First-principles data

Compound & Symmetry & Case & Method & Remark & Result \\
\hline
MgCuIn$_{2}$ & Cmcm & - & DFT (r2SCAN) & metallic, and in good metals electrons carry most of the heat & B/G ratio 2.42; longitudinal sound velocity v$_{L}$ 3.97 km s⁻¹; transverse sound velocity 2.05 km s⁻¹; average sound speed v$_{avg}$ 2.30 km s⁻¹; Debye characteristic temperature 252 K; κ$_{ph}$,min 0.61 W/m·K \\
BaIn$_{2}$ & Imma & - & DFT (r2SCAN) & - & free-carrier plasma frequency 2.17 eV; Fermi-surface rms average of v$_{F}$ 5.48 ×10⁵ m/s; λ × ρ$_{0}$ 61.1 ×10⁻¹⁶ Ω m²; minimum plasma energy ħω_p 1.74 eV; max. plasma freq. 2.66 eV; resistivity scaling figure of merit ρλ for the best axis 43.0 ×10⁻¹⁶ Ω m² \\
Rb3Ac2PuO6 & C2/m & - & DFT (r2SCAN) & - & net magnetic moment μ 0.00 μB per atom \\
Ti$_{2}$SiC MAX phase(20-21) surface & - & - & DFT (r2SCAN) & - & surface formation energy 2.12 J/m^2 \\
CaGaNpCl6 & P-31c & - & r²SCAN+U & - & Np atomic magnetic moment μ(Np) 3.70 Bohr magnetons \\
In$_{6}$PAs$_{5}$ & P-4m2 & - & DFT (r2SCAN) & doubtful: two programs disagree under PBEsol & κ$_{ph}$ ∥ c at 300 K 18.71 W/m·K \\
Tl$_{2}$InPaS$_{4}$ & P2/m & - & hybrid DFT (HSE06) & - & calculated band gap E$_{g}$ 0.53 eV \\
PdAuAl2 & P4/mmm & - & DFT (r2SCAN) & - & unsigned quadrupole coupling constant (QCC) of Al 0.186 MHz; highest-frequency Al NQR line 0.056 MHz \\
InAsSe3 & Cmc21 & - & r²SCAN and r²SCAN+rVV10 & - & maximum Pockels coefficient r$_{max}$ 17.4 pm/V; maximum electro-optic figure of merit n³r 852 pm/V; maximum electro-optic figure of merit n³r/ε (ε along the field) 18.1 pm/V \\
NaErSe$_{2}$ & R-3m & 600 K & DFT (r2SCAN) & - & single-grain lattice thermal conductivity κ$_{l}$ (a axis, 100 nm grain) 1.8 W/m·K; lattice contribution to the thermal conductivity along b within one grain of size 100 nm 1.8 W/m·K; lattice thermal conductivity along the c axis within a single 100 nm grain 0.60 W/m·K \\
HfTiN2S & I4mm & -1% biaxial strain in the (001) plane & hybrid DFT (HSE06) & without LO-TO splitting & maximum zone-center phonon frequency (no LO-TO splitting) 700 cm⁻¹ \\
Zr$_{2}$Cu$_{2}$Si$_{2}$AsP & P4mm & - & DFT (r2SCAN) & - & mean Bader charge on zirconium atoms 1.61 e; mean Bader charge on copper atoms 0.15 e; mean Bader charge on silicon atoms -0.61 e; mean Bader charge on arsenic atoms -1.10 e; mean Bader charge on phosphorus atoms -1.19 e \\
monoclinic ZrO$_{2}$ & P2$_{1}$/c & nearest-neighbor Sc$_\text{Zr}$–F$_\text{i}$ pair & hybrid DFT (HSE06) & Sc_Zr–F_i(0) can rearrange into a lower defect; the host may rearrange around Sc_Zr–F_i(0); Sc_Zr–F_i can rearrange into a lower defect & total magnetic moment in charge state 0 0 Bohr magnetons \\
BaZn3(BO3)2F2 & P-3 & (0001) surface, ending in half a plane of Ba over F & DFT (r2SCAN) & - & surface formation energy 0.60 J/m^2 \\
Mg$_{2}$HgZnS$_{4}$ & I-42m & Mn$_\text{Mg}$ & r²SCAN with HSE06 band edges & - & zero-phonon energy for electron capture at a centre of charge +1 2.26 eV; Franck-Condon shift d$_{FC}$ for capture of an electron by a center of charge +1 0.40 eV; avg. phonon energy (e⁻ capture at q = +1) 32 meV; peak photon energy emitted if electron capture by the +1 charge state is radiative 1.86 eV \\
Sb$_{2}$Te(0001)/BaZnO$_{2}$(0001) & - & - & r²SCAN+rVV10 & - & shortest interatomic distance across the interface 1.98 angstrom; interface dipole Δ 1.00 eV \\